Computed values

ScPd2Al (Pnma)
functional: r²SCAN
conventional cell volume (Z = 4): 268.0 Å³
volume per atom: 16.75 Å³

Zr4CN3 (Pm-3m)
functional: GGA-PBEsol
unit cell volume (8 atoms): 96.18 Å³

HfTiMoNi (P4mm)
functional: vdW-DF3-opt2
unit cell volume: 62.36 Å³
number of atoms in the cell: 4

FeGaCrO4 (P4_122)
functional: r²SCAN+U
unit cell volume (Z = 4): 291.8 Å³

Mg5B4 (Immm)
functional: r²SCAN
volume of the unit cell: 241.4 Å³
number of formula units Z: 2

MgMoN2 (P63/mmc)
functional: vdW-DF
volume of the unit cell (Z = 2): 81.36 Å³
volume per atom: 10.17 Å³

ZrNbC2 (P-3m1)
functional: GGA-PBEsol
unit cell volume: 49.85 Å³
number of atoms in the cell: 4

AgGeP2 (I-42d)
functional: WC
cell volume V (16 atoms): 334.1 Å³